{"formula": "SnPd2Ba2", "sg": "C2/c, monoclinic", "xc": "r²SCAN", "formation energy [eV per atom]": -0.72}